Calculated properties

At the DFT-LDA level, 4H-CdI2 (space group P63mc) shows a cell volume V (6 atoms) of 202.2 Å³ and a volume per atom of 33.71 Å³.